Computed values

formula, functional, remark, electronic contribution to the dielectric constant, ε_static
a-Al-Ti-Te-O (cation ratio Al:Ti:Te = 34:13:53), r²SCAN+rVV10, a learned potential made the glass, 4.03, 16.6
a-Si₃₅O₅₅.₃N₉.₈, r²SCAN+rVV10, a learned potential made the glass, 2.40, 4.34